DFT results

* MnSiN2 (Pna21): r2SCAN unit cell volume (16 atoms) 171.2 Å³
* Hg4S2SeTe (Cm): Stillinger-Weber (force field) unit cell volume (16 atoms) 444.2 Å³, volume per atom 27.76 Å³